First-principles data

According to HSE06+D3, C₄H₆O₂Te₂ (P1̄, No. 2) has a unit cell volume (28 atoms) of 378.6 Å³.
At the MS1 level, Li4MgN2 (R-3m) shows a volume of the conventional unit cell (hexagonal axes) of 221.4 Å³, a number of formula units Z of 3 and a volume per atom of 10.54 Å³.
At the r2SCAN+rVV10 level, Sc₂Si (Pnma, No. 62) shows a volume of the conventional unit cell (12 atoms) of 243.6 Å³.
At the DFT-r2SCAN level, GaFe (Pm3̄m, No. 221) shows a cell volume (2 atoms) of 25.40 Å³.
According to r2SCAN+D3(BJ), ZnSc₂SiO₆ (R3, No. 146) has a conventional cell volume (hexagonal axes) of 302.8 Å³ and a number of atoms in the cell of 30.
According to DFT-r2SCAN, Pd₂Ce₃O₈ (I4/mmm, No. 139) has a unit cell volume of 342.9 Å³ and a number of atoms in the cell of 26.
At the DFT-r2SCAN level, PaCe₂S₆ (Immm, No. 71) shows a volume of the conventional unit cell of 424.6 Å³ and a number of atoms in the cell of 18.
At the DFT-r2SCAN level, TlLa₅Se₂S₂ (Cm, No. 8) shows a unit-cell volume of 574.5 Å³, a number of formula units Z of 2 and a volume per atom of 28.72 Å³.